DFT results

formula, space group, theory, remark, net magnetic moment μ [Bohr magnetons per atom]
monoclinic TbLuW₂C₃, Cm, r²SCAN, 4f moments left out, 0.00
tetragonal rubidium hexaiodoplatinate, P4/mnc, GGA-PBE, -, 0.00